Computed values

O$_{11}$Sr$_{3}$Te$_{4}$ (#2), electron carriers; HSE06 + spin-orbit coupling; Seebeck coefficient at 900 K (doping 1e+18 per cm³): -696 μV/K; Seebeck coefficient at 900 K (doping 1e+19 per cm³): -497 μV/K; Seebeck coefficient at 900 K (doping 1e+20 per cm³): -298 μV/K; Seebeck coefficient at 900 K (doping 1e+21 per cm³): -96 μV/K
Y3Mg2Sb3O14 (R-3m), electrons; r2SCAN + spin-orbit coupling; Seebeck coefficient at 900 K (doping 1e+18 per cm³): -526 μV/K; Seebeck coefficient at 900 K (doping 1e+19 per cm³): -330 μV/K; Seebeck coefficient at 900 K (doping 1e+20 per cm³): -150 μV/K
CdS (R3m), holes; r2SCAN + spin-orbit coupling; Seebeck coefficient at 900 K (doping 1e+18 per cm³): 735 μV/K; Seebeck coefficient at 900 K (doping 1e+19 per cm³): 537 μV/K; Seebeck coefficient at 900 K (doping 1e+20 per cm³): 340 μV/K; Seebeck coefficient at 900 K (doping 1e+21 per cm³): 160 μV/K
NaMg(SO$_{4}$)F·2H$_{2}$O (#11), electron carriers; HSE06 + spin-orbit coupling; Seebeck coefficient at 900 K (doping 1e+18 per cm³): -552 μV/K; Seebeck coefficient at 900 K (doping 1e+19 per cm³): -355 μV/K; Seebeck coefficient at 900 K (doping 1e+20 per cm³): -170 μV/K